DFT results

CaNi3CuAg (space group Amm2, #38)
functional: DFT (r2SCAN)
unit cell volume (Z = 2): 179.3 Å³